Task: estimate the HSE06 result for F on S's site in Cu2InAlS4 [I-42m].
Answer: donor level (+/0) above Ev 1.19 eV, donor ionization energy (+/0) 0.57 eV, acceptor ionization energy (0/-) 1.20 eV and acceptor level (0/-) below Ec 0.56 eV

Q: What does PBE0 give for a defect pair of yttrium on the aluminum site and sulfur on the nitrogen site (Y_Al–S_N) in w-AlN (remark: at or just beyond a band edge in HSE06)?
A: The acceptor ionization energy (0/-) is 5.99 eV and the acceptor level (0/-) below Ec is 0.33 eV.

Task: estimate the HSE06 result for Mg vacancy in MgZnSe2 [I-42d] (remark: further charges may be stable).
Answer: transition level (2+/0) above Ev 0.69 eV, transition level (2+/0) below Ec 2.37 eV, acceptor ionization energy (0/-) 1.11 eV, acceptor level (0/-) below Ec 1.95 eV, double acceptor level (-/2-) above Ev 1.18 eV and double acceptor level (-/2-) below Ec 1.88 eV

Q: What does PBE0 give for a defect pair of a vacant silicon site and arsenic on the silicon site (Va_Si–As_Si) in α-quartz SiO2 (remark: As_Si–v_Si(-1) has rearranged away from the named sites; the host may rearrange around As_Si–v_Si(-1))?
A: The acceptor ionization energy (0/-) is 3.67 eV.

Q: What does HSE06 give for Se vacancy in Ag2In2Se3S [C2] (site 4c at 0.24 0.24 0.24)?
A: The transition level (2+/0) above Ev is 0.33 eV and the transition level (2+/0) below Ec is 0.83 eV.

Task: estimate the r²SCAN with HSE06 band edges result for Sn on Al's site in α-Al2O3 [R-3c] (remark: further charges may be stable).
Answer: transition level (+/-) above Ev 5.91 eV and transition level (+/-) below Ec 2.18 eV

Task: estimate the HSE06 result for zirconium on the hafnium site (Zr_Hf) in ferroelectric orthorhombic HfO2.
Answer: transition level (0/4-) above Ev 5.55 eV and transition level (0/4-) below Ec 0.53 eV

Task: estimate the r²SCAN with HSE06 band edges result for hydrogen in an interstitial position (H_i) in Ag2P3 [No. 12].
Answer: donor level (+/0) above Ev 1.00 eV and donor ionization energy (+/0) 0.02 eV

Q: What does r²SCAN with HSE06 band edges give for a vacant silicon site (Va_Si) in InSiO3 [No. 162] (remark: further charges may be stable)?
A: The donor level (+/0) above Ev is 0.44 eV, the donor ionization energy (+/0) is 3.91 eV, the acceptor ionization energy (0/-) is 0.93 eV, the acceptor level (0/-) below Ec is 3.42 eV, the double acceptor level (-/2-) above Ev is 1.73 eV and the double acceptor level (-/2-) below Ec is 2.62 eV.

Q: What does DD-RSH-CAM give for a gallium-on-magnesium antisite defect (Ga_Mg) in AgMgGaSe3 [No. 8]?
A: The donor level (+/0) above Ev is 1.83 eV and the donor ionization energy (+/0) is 0.03 eV.

Q: What does r²SCAN with HSE06 band edges give for lanthanum on the calcium site (La_Ca) in Sr2CaMoO6 [No. 14] (remark: further charges may be stable)?
A: The double donor level (2+/+) above Ev is 0.82 eV, the double donor level (2+/+) below Ec is 2.97 eV, the donor level (+/0) above Ev is 3.25 eV and the donor ionization energy (+/0) is 0.53 eV.

Q: What does r²SCAN with HSE06 band edges give for lithium on the zinc site (Li_Zn) in CdZnS2 [No. 33] (remark: further charges may be stable)?
A: The acceptor ionization energy (0/-) is 0.40 eV and the acceptor level (0/-) below Ec is 2.29 eV.

Q: What does HSE06 give for interstitial H in MgAl2SiN4 [I-42m]?
A: The transition level (+/-) above Ev is 3.25 eV and the transition level (+/-) below Ec is 1.23 eV.

Task: estimate the HSE06 result for the oxygen self-interstitial (O_i) in AgCuGa2O4 [No. 187].
Answer: donor level (+/0) above Ev 0.81 eV and donor ionization energy (+/0) 0.84 eV

Task: estimate the r²SCAN with HSE06 band edges result for fluorine on the selenium site (F_Se) in CdZn7Se8 [No. 216] (Wyck. 16e, frac. coords [0.87, 0.87, 0.87]).
Answer: transition level (+/-) above Ev 1.77 eV and transition level (+/-) below Ec 0.44 eV

Q: What does DD-RSH-CAM give for a vacant magnesium site (Va_Mg) in Mg2Zn3SeS4 [No. 119] (remark: further charges may be stable)?
A: The transition level (4+/3+) above Ev is 0.27 eV, the transition level (4+/3+) below Ec is 3.99 eV, the triple donor level (3+/2+) above Ev is 0.49 eV, the triple donor level (3+/2+) below Ec is 3.77 eV, the transition level (2+/0) above Ev is 1.11 eV and the transition level (2+/0) below Ec is 3.14 eV.